Computed values

Within r²SCAN+rVV10, a neutral V_Co center in C10H14Cl4CoN4 (space group #15) (Co-rich) is found to have a defect formation energy of 4.00 eV. Within r²SCAN+rVV10, C16H12N2O2 (space group #14) is found to have an energy above hull of 205 meV/atom, a cohesive energy of 5.32 eV/atom and a density of 1.54 g/cm³. Pt2RhGa (space group #123) was studied in r²SCAN, where its interband ε2 (3 eV) equals 17 and its interband ε2 (5 eV) equals 6.7. LiLaCl4 (space group #88) was studied in r²SCAN+rVV10 shifted to the HSE06 gap, where its onset of direct absorption at 1 per μm equals 6.32 eV, its calculated onset above band gap equals 0.11 eV, its onset of direct absorption at 10 per μm equals 6.39 eV, its direct absorption at 589 nm equals 0.00 per μm and its efficiency of an ideal solar cell 0.5 μm thick by direct absorption equals 0.0 %. Within optPBE-vdW, Ta4RhAu3 (space group #139) is found to have a volume of 17.2 Å³/atom. Within HSE, a N_O center in amorphous indium-oxygen (40 at.% In and 60 at.% O) (remark: this method missed its lab check; a learned potential made the glass) is found to have a standard deviation over sites of the vertical level above valence band (charge 0 to +1) of 0.21 eV and a standard deviation over sites of the vertical level above valence band (charge -1 to 0) of 0.22 eV. BaCaGe (space group #62) was studied in r²SCAN + SOC (remark: The undoped crystal's own electrons and holes change the coefficient by 10 μV/K or more up to 10¹⁹ per cm³ at 600 K and up to 10²⁰ at 900 K, and the second set's often at heavier doping and lower temperature too. Those values, of which some even have their sign reversed, hang on the gap, and on giving electrons and holes the same relaxation time. r2SCAN usually makes a gap too narrow. HSE06 gives these bands a gap of 0.68 eV), where its undoped Seebeck coefficient (c, 300 K) equals -658 μV/K, its undoped Seebeck coefficient (c, 600 K) equals -375 μV/K and its undoped Seebeck coefficient (c, 900 K) equals -275 μV/K. Within r²SCAN, LaYMg2Ag4 (space group #166) is found to have a plasma energy of 4.6 eV, a root mean square Fermi speed of 0.48 ×10⁶ m/s, a coupling weighted logarithmic mean phonon energy of 6.6 meV, a coupling weighted root mean square phonon energy of 11 meV, a lambda times mean square phonon energy of 84 meV² and a phonon energy below which half of lambda lies of 5.8 meV.